At the r²SCAN level, FKMnMoO4 [C2/c] shows a D_calc of 3.56 g/cm3, a formation energy ΔEcp relative to the most competing phases of 58 meV per atom and an atomisation energy per atom of 5.07 eV atom⁻¹. At the r²SCAN level, CuZn2Al3O8 [R-3m] shows a D_calc of 4.99 g/cm3, a formation energy ΔEcp relative to the most competing phases of -3 meV per atom and an atomisation energy per atom of 5.29 eV atom⁻¹. According to r²SCAN, yttrium monoselenide [P63/mmc] has a D_calc of 5.78 g/cm3, a formation energy ΔEcp relative to the most competing phases of -28 meV per atom, an atomisation energy per atom of 5.34 eV atom⁻¹ and an electronic density of states at the Fermi level N(EF) of 0.29 per eV per atom. At the r²SCAN+U level, Ti2NbO5 [P1] shows a D_calc of 5.10 g/cm3, a formation energy ΔEcp relative to the most competing phases of 33 meV per atom and an electronic density of states at the Fermi level N(EF) of 0.04 per eV per atom. At the r²SCAN level, InPd3 [P63/mmc] shows a D_calc of 11.26 g/cm3, a formation energy ΔEcp relative to the most competing phases of 26 meV per atom, an atomisation energy per atom of 4.15 eV atom⁻¹ and an electronic density of states at the Fermi level N(EF) of 0.46 per eV per atom. According to r²SCAN, Ca2O5Sc2 [Pnnm] has a D_calc of 3.78 g/cm3, a formation energy ΔEcp relative to the most competing phases of 24 meV per atom and an atomisation energy per atom of 6.50 eV atom⁻¹. According to GGA-PBEsol, CoNiW8 [P4/n] (periodic 2/2 multilayer) has a D_calc of 17.78 g/cm3, a nearest-neighbor distance averaged over all atoms of 2.657 Å, a length of lattice vector a of 6.839 Å, a c of 6.344 Å, a mean nearest-neighbour (NN) distance of nickel for a coordination number of 8 of 2.674 Å and a mean nearest-neighbour (NN) distance of cobalt for a coordination number of 8 of 2.669 Å. At the r²SCAN level, CdFe3Ir [Pmma] shows a D_calc of 11.07 g/cm3, a formation energy ΔEcp relative to the most competing phases of 89 meV per atom, an atomisation energy per atom of 4.48 eV atom⁻¹ and an electronic density of states at the Fermi level N(EF) of 0.58 per eV per atom. At the r²SCAN+rVV10 level, C15H13Cl4N3Zn [Imm2] shows a D_calc of 1.69 g/cm3. According to r²SCAN+rVV10, amorphous Ta50Ti35Nb15 oxide (remark: a learned potential made the glass) has a material density of 5.976 g/cm3, an E of 96.5 GPa, a mean cation coordination number of 5.65, a bond length (mean) of 1.953 Å and an energy of formation from the elements of -3.07 eV atom⁻¹. At the r²SCAN level, Ga4N4Ni3SV12 [R3] shows a D_calc of 7.12 g/cm3, a formation energy ΔEcp relative to the most competing phases of 30 meV per atom, an atomisation energy per atom of 5.09 eV atom⁻¹ and an electronic density of states at the Fermi level N(EF) of 0.45 per eV per atom. According to r²SCAN, HfTiCN [P4/nmm] has a D_calc of 9.46 g/cm3, a formation energy ΔEcp relative to the most competing phases of 97 meV per atom, an atomisation energy per atom of 7.31 eV atom⁻¹ and an electronic density of states at the Fermi level N(EF) of 0.27 per eV per atom. According to r²SCAN+rVV10, Se5SnW [Pca21] has a D_calc of 5.93 g/cm3, a formation energy ΔEcp relative to the most competing phases of 68 meV per atom and an atomisation energy per atom of 4.01 eV atom⁻¹. According to rev-vdW-DF2, Br3Cl [P-1] has a D_calc of 3.53 g/cm3 and a formation energy ΔEcp relative to the most competing phases of 28 meV per atom. At the r²SCAN level, Al3N5SiZn [P2221] shows a D_calc of 3.93 g/cm3, a formation energy ΔEcp relative to the most competing phases of 26 meV per atom and an atomisation energy per atom of 5.42 eV atom⁻¹. According to r²SCAN, Mg5Si [P21/m] has a D_calc of 1.84 g/cm3, a formation energy ΔEcp relative to the most competing phases of 148 meV per atom, an atomisation energy per atom of 2.16 eV atom⁻¹ and an electronic density of states at the Fermi level N(EF) of 0.29 per eV per atom. At the r²SCAN level, Mo7Zr [P4/mmm] shows a D_calc of 9.728 g/cm3, a nearest-neighbor distance averaged over all atoms of 2.752 Å, a length of lattice vector a of 4.508 Å, a c of 6.408 Å and a mean distance d_avg of the 8 nearest atoms from the Zr site of 2.792 Å. According to r²SCAN, CeMgPd [P-62m] has a D_calc of 6.44 g/cm3. At the r²SCAN+rVV10 level, amorphous Al54Zr20Sr16Y10 oxynitride with 44% N (remark: a learned potential made the glass) shows a material density of 4.080 g/cm3, an E of 126.676 GPa, a mean cation coordination number of 4.925, a bond length (mean) of 2.137 Å and an energy of formation from the elements of -2.478 eV atom⁻¹. According to r²SCAN, CrS [P42/mmc] has a D_calc of 3.46 g/cm3, a formation energy ΔEcp relative to the most competing phases of 109 meV per atom and an atomisation energy per atom of 4.01 eV atom⁻¹. In the lab, CrS (phase not stated) shows a density of 3.97 g/cm³ (powder) and a cohesive energy of 824 kJ/mol (heats of formation). According to r²SCAN, Mn3Al2Si3 [P-1] has a D_calc of 4.94 g/cm3. According to r²SCAN+rVV10, amorphous Hf-Ti-Y-O (cation ratio Hf:Ti:Y = 57:23:20) (remark: a learned potential made the glass) has a material density of 7.506 g/cm3, an E of 135.308 GPa, a mean cation coordination number of 6.364, a bond length (mean) of 2.118 Å and an energy of formation from the elements of -3.678 eV atom⁻¹. At the r²SCAN level, Al2SiTi [I4/mmm] shows a D_calc of 3.64 g/cm3, a formation energy ΔEcp relative to the most competing phases of 28 meV per atom, an atomisation energy per atom of 4.54 eV atom⁻¹ and an electronic density of states at the Fermi level N(EF) of 0.45 per eV per atom. According to r²SCAN+rVV10, amorphous Sn48In30Ga22 oxide (remark: a learned potential made the glass) has a material density of 6.39 g/cm3.